Simulation summary

Formula & Space group & Theory & Theoretical band gap [eV] \\
\hline
BaRhPbBi & Cmcm & r2SCAN+rVV10 & 0.00 \\